Simulation summary

We ran DFT-PBE on HfO2 (P42/nmc, No. 137) and found that its cell volume V (Z = 2) is 68.02 Å³.
We ran DFT-PBEsol on Zn4ZrSb2As2 (P4/mmm, No. 123) and found that its volume of the unit cell is 195.9 Å³ and its number of atoms in the cell is 9.
When PbCaZrNbO6 (F-43m) is calculated with DFT-PBE, the cell volume is 554.6 Å³ and the number of formula units Z is 4.
We ran rVV10 on VPt3S4Se4 (Pm, No. 6) and found that its unit cell volume is 243.1 Å³ and its number of formula units Z is 1.
When ZrHfGaC (P3m1, No. 156) is calculated with DFT-r2SCAN, the unit cell volume is 265.6 Å³, the number of formula units Z is 4 and the volume per atom is 16.60 Å³.
When Au2ZrTiO5 (P1) is calculated with r2SCAN+U, the volume of the unit cell (72 atoms) is 995.0 Å³.
We ran DFT-r2SCAN on Ti2CH (R-3m, No. 166) and found that its cell volume (hexagonal axes) is 119.2 Å³, its number of formula units Z is 3 and its volume per atom is 9.930 Å³.
We ran HISS on LiCuHgSiS4 (I-4, No. 82) and found that its unit cell volume (Z = 2) is 315.9 Å³.